First-principles data

Au<sub>7</sub>Ga<sub>2</sub> crystal | r2SCAN | volume change on forming from the elements -4.11 % | heat of formation -65.79 kJ/mol | energy above competing phases 18.9 kJ/mol
NiIn with 6 of 12 Ni atoms replaced by Cu | r2SCAN | volume change on forming from the elements -5.51 % | heat of formation -0.160 eV/atom | energy above competing phases -0.0060 eV/atom
NiIn-based alloy with site fractions of 4/12 Au on the Ni sublattice and 6/12 Zn on the In sublattice | r2SCAN | volume change on forming from the elements 1.75 % | heat of formation -0.196 eV/atom | energy above competing phases 0.052 eV/atom
Ni<sub>3</sub>Sn<sub>4</sub> with 2 of 12 Sn atoms replaced by Pb | r2SCAN (remark: it fails the test of stability) | volume change on forming from the elements -12.0 % | heat of formation -0.182 eV/atom | energy above competing phases 0.055 eV/atom
Ag<sub>3</sub>In-based alloy with site fractions of 3/15 Au on the Ag sublattice and 1/5 Zn on the In sublattice | r2SCAN | volume change on forming from the elements -5.20 % | heat of formation -0.0770 eV/atom | energy above competing phases 0.038 eV/atom
CuAl with Ni on 2 of 10 Cu sites and Pb on 2 of 10 Al sites | r2SCAN (remark: it fails the test of stability) | volume change on forming from the elements -2.98 % | heat of formation -0.166 eV/atom | energy above competing phases 0.15 eV/atom
NiAl<sub>3</sub>-based alloy with site fractions of 4/8 Cu on the Ni sublattice and 10/24 Bi on the Al sublattice | r2SCAN (remark: it fails the test of stability) | volume change on forming from the elements 1.48 % | heat of formation -0.0310 eV/atom | energy above competing phases 0.2331 eV/atom
PdPb<sub>2</sub> crystal | r2SCAN | volume change on forming from the elements -8.22 % | heat of formation -64.2 kJ/mol | energy above competing phases -17.7 kJ/mol | Young's modulus 54.2 GPa | bulk modulus 74 GPa | shear modulus 20 GPa
Fe3Sn2 with Bi on 2 of 8 Sn sites | r2SCAN (remark: it fails the test of stability) | volume change on forming from the elements -11.6 % | heat of formation 0.0920 eV/atom | energy above competing phases 0.092 eV/atom
Pd<sub>3</sub>In crystal | r2SCAN | volume change on forming from the elements -10.07 % | heat of formation -197.68 kJ/mol | energy above competing phases -30.92 kJ/mol
Au3In with Ni on 4 of 18 Au sites | r2SCAN | volume change on forming from the elements -7.48 % | heat of formation -0.1023 eV/atom | energy above competing phases 0.039 eV/atom
NiIn with Ag on 4 of 12 Ni sites | r2SCAN (remark: it fails the test of stability) | volume change on forming from the elements -4.09 % | heat of formation -0.1335 eV/atom | energy above competing phases 0.0522 eV/atom
AuAl crystal | r2SCAN | volume change on forming from the elements 2.63 % | heat of formation -78.0 kJ/mol | energy above competing phases -0.76 kJ/mol | Young's modulus 90.2 GPa | bulk modulus 113 GPa | shear modulus 33 GPa
Pd<sub>5</sub>In<sub>3</sub> crystal | r2SCAN | volume change on forming from the elements -12.8 % | heat of formation -454.4 kJ/mol | energy above competing phases -10.4 kJ/mol
PdIn with 1 of 10 Pd atoms replaced by Cu | r2SCAN | volume change on forming from the elements -15.0 % | heat of formation -0.510 eV/atom | energy above competing phases 0.031 eV/atom
Au<sub>7</sub>Ga<sub>2</sub>-based alloy with site fractions of 4/21 Pd on the Au sublattice and 2/6 Zn on the Ga sublattice | r2SCAN | volume change on forming from the elements -2.79 % | heat of formation -0.192 eV/atom | energy above competing phases 0.050 eV/atom